Task: estimate the r²SCAN result for Mg2Pd4Pt3 in C2/m.
Answer: unscreened plasma energy of free electrons 3.18 eV, least unscreened plasma energy over polarisations 2.81 eV, plasmonic quality −ε1/ε2 at 633 nm 0.30, sunlight absorbed by an opaque piece 36 %, daylight through a 10 nm film 19 % and width of hyperbolic range 0.00 eV